Ra2AgF8 [Immm] | r2SCAN shifted to the HSE06 gap | refractive index at long wavelengths 1.73 | electronic permittivity 2.99 | refractive index at 589 nm 1.79 | birefringence at long wavelengths 0.317 | birefringence at 589 nm 0.383 | Abbe number 15
RhTe6Cl3 [R-3c] | r2SCAN shifted to the HSE06 gap + spin-orbit coupling | refractive index at long wavelengths 3.26 | electronic permittivity 10.6 | refractive index at 589 nm 4.02 | birefringence at long wavelengths 0.221 | birefringence at 589 nm 0.383 | onset of direct absorption at 1 per μm 1.61 eV